Simulation summary

NbMo (Cmmm) was studied in PBE, where its cell volume V (Z = 2) equals 67.22 Å³.
monoclinic Au2 Cs1 Na1 S2 (Cm, No. 8) was studied in r2SCAN+rVV10, where its unit-cell volume (12 atoms) equals 352.2 Å³.
tetragonal Hf4 Mo1 Pd1 (P4/mmm, No. 123) was studied in PBEsol, where its unit-cell volume equals 112.3 Å³ and its number of atoms in the cell equals 6.
orthorhombic disilver sulfide (Cmcm, No. 63) was studied in PET-OMat-S (machine-learned potential), where its cell volume (Z = 4) equals 273.0 Å³ and its volume per atom equals 22.75 Å³.
Within r2SCAN, hexagonal Al3 La1 Pd2 (P6/mmm, No. 191) is found to have a cell volume of 111.5 Å³ and a number of atoms in the cell of 6.
NbO (Pm-3m) was studied in r2SCAN, where its volume of the conventional unit cell (Z = 3) equals 75.00 Å³.
tetragonal C5 Hf1 Si4 (I-4m2, No. 119) was studied in PET-MAD-S 1.6+D3(BJ) (machine-learned potential), where its cell volume (Z = 2) equals 224.7 Å³.
Within HSEsol, cubic Be1 Mg3 S4 (P-43m, No. 215) is found to have a cell volume of 160.2 Å³ and a number of formula units Z of 1.
SrYIn4 (I-4m2) was studied in HSE06, where its volume of the unit cell (Z = 2) equals 356.6 Å³ and its volume per atom equals 29.72 Å³.
Within PET-OMat-S (machine-learned potential), Cs4IBr3 (Pm-3m) is found to have a volume of the unit cell of 428.0 Å³ and a number of atoms in the cell of 8.
Within PBE, orthorhombic Li2 S3 Sn1 (Cmc2$_{1}$, No. 36) is found to have a unit-cell volume of 547.7 Å³ and a number of atoms in the cell of 24.
Within SCAN+rVV10, AuS2Cl (C2221) is found to have a volume of the conventional unit cell (16 atoms) of 383.2 Å³ and a volume per atom of 23.95 Å³.
monoclinic Ge5 P6 Pb1 (Cm, No. 8) was studied in HSE06+D3(BJ), where its cell volume V equals 516.8 Å³ and its number of atoms in the cell equals 24.
Within LDA, rock salt zinc monoxide is found to have a volume of the conventional unit cell of 74.92 Å³ and a number of formula units Z of 4.
Within r2SCAN+U, monoclinic Cr1 Fe1 Na1 O5 (P2$_{1}$, No. 4) is found to have a unit cell volume (Z = 2) of 257.9 Å³.
Au (Fm-3m) was studied in PBE, where its volume of the unit cell (4 atoms) equals 71.56 Å³.
monoclinic H1 Se2 Ta1 (Cm, No. 8) was studied in rVV10, where its unit-cell volume equals 139.8 Å³ and its number of atoms in the cell equals 8.
orthorhombic Cd2 Lu7 Na7 O16 (P222, No. 16) was studied in HSE06, where its unit-cell volume (Z = 1) equals 413.1 Å³.
Within r2SCAN+D3(BJ), trigonal Ca6 Cl6 O2 S1 (P-31m, No. 162) is found to have a unit cell volume (15 atoms) of 336.2 Å³.
Within r2SCAN, hexagonal Cu3 Hg1 Sr4 (P-6m2, No. 187) is found to have a unit cell volume of 267.6 Å³ and a number of atoms in the cell of 8.
tetragonal Br2 Cl2 Cs2 Mg1 (I4/mmm, No. 139) was studied in LDA, where its cell volume V (14 atoms) equals 422.7 Å³.
Within LDA, TiAu2Sn (P4/mmm) is found to have a unit cell volume (Z = 1) of 69.73 Å³.
Li2InYSe4 (P2/m) was studied in PET-MAD-S 1.6 (machine-learned potential), where its unit cell volume equals 179.2 Å³, its number of formula units Z equals 1 and its volume per atom equals 22.40 Å³.
Within PET-MAD-S 1.6 (machine-learned potential), tetragonal Ag4 Ba1 Zn4 (I4/m, No. 87) is found to have a unit-cell volume (Z = 2) of 380.1 Å³ and a volume per atom of 21.12 Å³.